Compound; Symmetry; Theory; Result
Ni2In3; P-3m1; DFT-LDA; "cell volume V 83.95 Å³; number of formula units Z 1; volume per atom 16.79 Å³"
monoclinic intermetallic BaSr4Pt; C2/c; r2SCAN meta-GGA; "cell volume V 1185 Å³; number of formula units Z 4"
hcp aluminium; -; DFT (PBE); "cell volume V 33.25 Å³; number of atoms in the cell 2"
orthorhombic Na5LiSb2 (sodium lithium antimonide); Pmmn; r2SCAN meta-GGA; "cell volume V 438.7 Å³; number of atoms in the cell 16; volume per atom 27.42 Å³"
cubic La2CdSi (lanthanum cadmium silicide); Fm-3m; optB88-vdW; "cell volume V 439.3 Å³; number of formula units Z 4"
rhombohedral Hg2Zn3Te5 (mercury zinc telluride); R3m; Stillinger-Weber (force field); "cell volume V (hexagonal axes) 911.2 Å³; number of formula units Z 3"
In4PAs3; Amm2; DFT (PBEsol); "cell volume V 440.4 Å³; number of formula units Z 2"
rhombohedral Zn2HfSiO6; R3; DFT (PBEsol); cell volume V (hexagonal axes, 30 atoms) 303.1 Å³